Computed values

crystal & space group & theory & result \\
\hline
AuCu3-type UIr3 & - & r²SCAN & electrons per atom (filled shells, U 6d) 3.3; band centre from the Fermi level (filled shells, U 6d) -4.31 eV; electrons per atom (filled shells, U 5f) 2.9; band centre from the Fermi level (filled shells, U 5f) -2.05 eV; electrons per atom (filled shells, Ir 5d) 7.7; band centre from the Fermi level (filled shells, Ir 5d) -3.57 eV \\
monoclinic TlSr2RuO6 & C2/m & r²SCAN & electrons per atom (filled shells, Tl 6s) 0.7; band centre from the valence band top (filled shells, Tl 6s) -6.42 eV; electrons per atom (filled shells, Tl 6p) 0.7; band centre from the valence band top (filled shells, Tl 6p) -3.83 eV; electrons per atom (filled shells, Ru 4d) 5.5; band centre from the valence band top (filled shells, Ru 4d) -4.07 eV \\
TiAs & P63/mmc & r²SCAN & electrons per atom (filled shells, Ti 3d) 2.9; band centre from the Fermi level (filled shells, Ti 3d) -2.51 eV; electrons per atom (filled shells, As 4s) 1.6; band centre from the Fermi level (filled shells, As 4s) -11.69 eV; electrons per atom (filled shells, As 4p) 3.9; band centre from the Fermi level (filled shells, As 4p) -3.77 eV \\
tetragonal Ag8P & I4/mmm & r²SCAN & electrons per atom (filled shells, Ag 4d) 9.9; band centre from the Fermi level (filled shells, Ag 4d) -4.72 eV; electrons per atom (filled shells, P 3p) 4.1; band centre from the Fermi level (filled shells, P 3p) -3.23 eV \\
monoclinic Rb2LaPaTe4 & P2/m & r²SCAN+rVV10 & electrons per atom (filled shells, Pa 5f) 1.9; band centre from the Fermi level (filled shells, Pa 5f) -0.66 eV; electrons per atom (filled shells, Te 5s) 1.7; band centre from the Fermi level (filled shells, Te 5s) -11.50 eV; electrons per atom (filled shells, Te 5p) 4.7; band centre from the Fermi level (filled shells, Te 5p) -3.17 eV \\
LaAuGa & C2/m & r²SCAN & electrons per atom (filled shells, Ga 4s) 1.2; band centre from the Fermi level (filled shells, Ga 4s) -6.32 eV; electrons per atom (filled shells, Ga 4p) 2.3; band centre from the Fermi level (filled shells, Ga 4p) -2.21 eV \\
monoclinic NaMo2(PO4)3 & C2 & r²SCAN+U & electrons per atom (filled shells, Mo 4d) 3.7; band centre from the valence band top (filled shells, Mo 4d) -3.90 eV; electrons per atom (filled shells, P 3p) 1.0; band centre from the valence band top (filled shells, P 3p) -6.33 eV; electrons per atom (filled shells, O 2p) 5.0; band centre from the valence band top (filled shells, O 2p) -4.09 eV \\
monoclinic C7H5FO3 & P21/c & r²SCAN+rVV10 & electrons per atom (filled shells, C 2p) 2.6; band centre from the valence band top (filled shells, C 2p) -5.18 eV; electrons per atom (filled shells, H 1s) 0.6; band centre from the valence band top (filled shells, H 1s) -6.46 eV; electrons per atom (filled shells, O 2p) 4.6; band centre from the valence band top (filled shells, O 2p) -4.67 eV \\
orthorhombic LiBa2AlGe2 & Ibam & r²SCAN & electrons per atom (filled shells, Ba 5p) 5.9; band centre from the Fermi level (filled shells, Ba 5p) -14.22 eV; electrons per atom (filled shells, Al 3p) 2.1; band centre from the Fermi level (filled shells, Al 3p) -4.19 eV; electrons per atom (filled shells, Ge 4s) 1.5; band centre from the Fermi level (filled shells, Ge 4s) -7.99 eV \\
orthorhombic CuZnPu2O8 & Cmmm & r²SCAN+U & electrons per atom (filled shells, Cu 3d) 9.2; band centre from the valence band top (filled shells, Cu 3d) -2.00 eV; electrons per atom (filled shells, Zn 3d) 9.9; band centre from the valence band top (filled shells, Zn 3d) -5.02 eV; electrons per atom (filled shells, Pu 6d) 1.5; band centre from the valence band top (filled shells, Pu 6d) -3.91 eV \\
Ni5As4 & C2/m & r²SCAN & electrons per atom (filled shells, Ni 3d) 8.8; band centre from the Fermi level (filled shells, Ni 3d) -2.29 eV; electrons per atom (filled shells, As 4s) 1.7; band centre from the Fermi level (filled shells, As 4s) -11.60 eV; electrons per atom (filled shells, As 4p) 3.6; band centre from the Fermi level (filled shells, As 4p) -4.21 eV \\
triclinic Ba2Fe5Ge4 & P-1 & r²SCAN & electrons per atom (filled shells, Ge 4p) 3.6; band centre from the Fermi level (filled shells, Ge 4p) -2.52 eV \\